First-principles data

Compound, Symmetry, Functional, Result
vanadium monoselenide (VSe), P6₃/mmc, r2SCAN meta-GGA, conventional cell volume 73.68 Å³; number of atoms in the cell 4; volume per atom 18.42 Å³
B2NSb, R3m, DFT (PBEsol), "conventional cell volume (hexagonal axes, 12 atoms) 142.3 Å³"